TiMo2 in I4/mmm
functional: DFT (PBE)
unit cell volume: 95.10 Å³
number of atoms in the cell: 6
volume per atom: 15.85 Å³

CdMgO4Zn2 in P3m1
functional: DFT (PBE)
volume of the conventional unit cell: 106.9 Å³
number of atoms in the cell: 8